monoclinic Pt3TiTeSe7 [Cm] (+1.6% (001) biaxial strain) was studied in rev-vdW-DF2, where its calculated bandgap energy equals 0.00 eV.